DFT results

r²SCAN with HSE06 band edges run on rutile TiO2 [P42/mnm], titanium-site indium (InTi) (remark: further charges may be stable) finished: charge-state transition level (0/−) referenced to the VBM = 0.07 eV, charge-state transition level (0/−) under the CBM = 3.32 eV
r2SCAN run on CuTiF6 [Fm-3m] (remark: doubtful; without LO-TO splitting) finished: highest Γ-point phonon frequency = 689 cm^-1
r2SCAN run on ScPdPt2 [P4/mmm] finished: free-carrier plasma frequency = 4.8 eV, rms Fermi velocity √⟨v_F²⟩ = 0.43 ×10⁶ m/s, Allen–Dynes logarithmically averaged phonon energy = 13 meV, coupling-weighted RMS phonon energy = 15 meV, λ⟨ω²⟩ = 72 meV², median phonon energy weighted by α²F(ω)/ω = 13 meV
r2SCAN run on Sc4P3S [Cmmm], (201) surface plane, Sc4P3S-terminated, with Sc4P3S beneath finished: directionally averaged tensile surface stress = 1.8 N/m